First-principles data

Formula, Space group, Theory, Remark, Result
AcCuO3, Pm-3m, DFT-r2SCAN, -, unit cell volume 59.95 Å³; number of atoms in the cell 5
BaCu, R-3m, vdW-DF2, -, "conventional cell volume (hexagonal axes, 12 atoms) 447.3 Å³; volume per atom 37.28 Å³"
HfZrGe₂O₈, I-4m2, DFT-PBE, -, conventional cell volume 287.2 Å³; number of atoms in the cell 24
K₂LiGaF₆, Fm-3m, DFT-PBEsol, -, volume of the conventional unit cell (Z = 4) 505.8 Å³
BaAuInGe₂, I4mm, DFT-HSE06, -, volume of the conventional unit cell (10 atoms) 246.4 Å³
Tl₂SnS₃, C2/m, r2SCAN+rVV10, -, volume of the conventional unit cell (Z = 4) 651.1 Å³
Sb₂P₂TeO₈(PO₄)₂(P₂O₇), R-3, r2SCAN+rVV10, -, "unit cell volume (hexagonal axes, Z = 3) 1194 Å³"
SrAl2C2, P-3m1, DFT-PBEsol, -, cell volume V (5 atoms) 69.61 Å³
Zr4NiSn, I422, DFT-r2SCAN, -, volume of the unit cell (12 atoms) 248.9 Å³
SbAsF8, P1, r2SCAN+D3, -, volume of the unit cell 153.1 Å³; number of atoms in the cell 10; volume per atom 15.31 Å³
Zr11N12, R-3m, DFT-r2SCAN, -, conventional cell volume (hexagonal axes) 854.9 Å³; number of formula units Z 3
2H-MoTe₂, P6₃/mmc, rev-vdW-DF2, -, unit cell volume (6 atoms) 152.2 Å³
NOClF4, I4cm, DFT (LDA), -, volume of the conventional unit cell (28 atoms) 344.1 Å³
Ba₃MgRe₂N₆, P-3m1, DFT-r2SCAN, -, cell volume 231.0 Å³; number of formula units Z 1
BaMo2P2, I4/mmm, DFT-r2SCAN, -, cell volume 209.5 Å³; number of formula units Z 2
scheelite SrWO₄, I4₁/a, DFT-r2SCAN, -, cell volume (Z = 4) 354.0 Å³
MnS, I-4m2, DFT-PBEsol, -, conventional cell volume (4 atoms) 76.81 Å³
BeHg₃TeS₃, R3m, r2SCAN+D4, -, volume of the conventional unit cell (hexagonal axes) 589.6 Å³; number of atoms in the cell 24
Nb₃VPt₈, Immm, DFT-PBEsol, -, unit cell volume (24 atoms) 374.6 Å³; volume per atom 15.61 Å³
Ca₅SiSb₂, Pnma, r2SCAN+rVV10, -, volume of the conventional unit cell 957.4 Å³; number of formula units Z 4; volume per atom 29.92 Å³
Nb₆ZnSn, Pm-3, MACE-MPA-0 (machine-learned potential), -, cell volume V (8 atoms) 145.7 Å³
Ho₂PdGe₆, Amm2, DFT-r2SCAN, -, cell volume V 354.6 Å³; number of formula units Z 2
Sr4Ca3Cd4Sb4Te5, R-3m, r2SCAN+rVV10, -, conventional cell volume (hexagonal axes) 1933 Å³; number of atoms in the cell 60
Nb₃Au₅, Im-3m, DFT (LDA), -, volume of the conventional unit cell (Z = 2) 274.9 Å³
HfPdAgAl, F-43m, vdW-DF-cx, -, volume of the conventional unit cell 266.7 Å³; number of formula units Z 4
MoWTe₄, Pmm2, vdW-DF3-opt2, -, unit cell volume 167.9 Å³; number of formula units Z 1
Hg₆PAs₃, R-3m, DFT (LDA), -, unit cell volume (hexagonal axes) 740.6 Å³; number of formula units Z 3
MnCoF₆, R-3, CHGNet 0.3.0 (machine-learned potential), -, "volume of the conventional unit cell (hexagonal axes, Z = 3) 301.9 Å³"
C₂₄H₂₂N₂O₄, P-1, r2SCAN+D3(BJ), doubtful: two programs disagree under rVV10, cell volume (52 atoms) 467.5 Å³; volume per atom 8.990 Å³
AlIn2N3, P-6m2, PBE+D3(BJ), -, cell volume V 217.2 Å³; number of formula units Z 2
TaNbSi₂C₄, P3m1, TM, -, unit cell volume (8 atoms) 97.04 Å³
TiTa₂Mo, Fm-3m, PET-OMat-S (machine-learned potential), -, cell volume 274.9 Å³; number of formula units Z 4; volume per atom 17.18 Å³